DFT results

Formula  Symmetry  Functional  Interlayer sliding barrier [meV/Å^2]  Interlayer slip barrier (harder-to-shear interface if there are two) [meV/Å^2]
orthorhombic NbNi2Te2  #62  r2SCAN+rVV10  1.49  1.49
hexagonal TiH6C2P2O6  #173  r2SCAN+rVV10  0.23  0.23
monoclinic TiNbTe4  #12  r2SCAN+D4  2.40  2.40
Na2ReBr6  R-3  r2SCAN+rVV10  2.66  2.66